First-principles data

| compound | symmetry | functional | electronic dielectric constant | refractive index | birefringence | normal-incidence reflectivity from ε_∞ | α_e [Å³ per formula unit] |
|---|---|---|---|---|---|---|---|
| Au3InTiTe4 | P-43m | HSE06 | 11.4 | 3.38 | 0.000 | 0.295 | 51.6 |